First-principles data

* Si₃As₄ (space group No. 215): HSE06 with spin–orbit coupling undoped carriers of each sign (600 K) 1.6e+16 per cm³, undoped carriers of each sign (900 K) 6.1e+17 per cm³
* ordered InTe₀.₅Se₀.₅ (space group No. 187): r2SCAN with spin–orbit coupling (remark: The undoped crystal's own electrons and holes change the coefficient by 10 μV/K or more up to 10¹⁸ per cm³ at 600 K and up to 10¹⁹ at 900 K, and the second set's often at heavier doping and lower temperature too. Those values, of which some even have their sign reversed, hang on the gap, and on giving electrons and holes the same relaxation time. r2SCAN usually makes a gap too narrow. HSE06 gives these bands a gap of 0.59 eV) undoped carriers of each sign (300 K) 3.6e+15 per cm³, undoped carriers of each sign (600 K) 3e+17 per cm³, undoped carriers of each sign (900 K) 1.9e+18 per cm³
* AgBO₂ (space group No. 9): r2SCAN with spin–orbit coupling undoped carriers of each sign (900 K) 4e+15 per cm³
* BaPtO₂ (space group No. 63): r2SCAN with spin–orbit coupling (remark: The undoped crystal's own electrons and holes change the coefficient by 10 μV/K or more up to 10¹⁸ per cm³ at 900 K, and the second set's often at heavier doping and lower temperature too. Those values hang on the gap, and on giving electrons and holes the same relaxation time. r2SCAN usually makes a gap too narrow. HSE06 gives these bands a gap of 1.85 eV) undoped carriers of each sign (600 K) 6.7e+15 per cm³, undoped carriers of each sign (900 K) 3.5e+17 per cm³
* rhombohedral WS₂: r2SCAN with spin–orbit coupling (remark: The undoped crystal's own electrons and holes change the coefficient by 10 μV/K or more up to 10¹⁸ per cm³ at 900 K, and the second set's often at heavier doping and lower temperature too. Those values hang on the gap, and on giving electrons and holes the same relaxation time. r2SCAN usually makes a gap too narrow. HSE06 gives these bands a gap of 1.45 eV) undoped carriers of each sign (600 K) 2.6e+15 per cm³, undoped carriers of each sign (900 K) 1.6e+17 per cm³
* Ba₃ZnON₂ (space group No. 123): HSE06 with spin–orbit coupling undoped carriers of each sign (600 K) 8.2e+14 per cm³, undoped carriers of each sign (900 K) 8.9e+16 per cm³
* 2H-AgInO₂ (space group No. 194): HSE06 with spin–orbit coupling undoped carriers of each sign (900 K) 7.2e+15 per cm³
* GaAlSb2 (space group P-4m2): r2SCAN with spin–orbit coupling (remark: The undoped crystal's own electrons and holes change the coefficient by 10 μV/K or more up to 10¹⁸ per cm³ at 600 K and up to 10¹⁹ at 900 K, and the second set's often at heavier doping and lower temperature too. Those values hang on the gap, and on giving electrons and holes the same relaxation time. r2SCAN usually makes a gap too narrow. HSE06 gives these bands a gap of 0.86 eV) undoped carriers of each sign (300 K) 1e+14 per cm³, undoped carriers of each sign (600 K) 7.1e+16 per cm³, undoped carriers of each sign (900 K) 9.2e+17 per cm³